Formula, Space group, Method, Result
In5Cu, #164, optPBE-vdW, volume of the unit cell (6 atoms) 152.9 Å³
K2RbAuBr2, Imm2, DFT-r2SCAN, unit cell volume 459.4 Å³; number of formula units Z 2; volume per atom 38.28 Å³
Cs2ZnMnO4, #7, r2SCAN+U, volume of the unit cell (Z = 2) 289.0 Å³
PbCdSnSe3, #8, DFT-PBEsol, volume of the unit cell (24 atoms) 617.7 Å³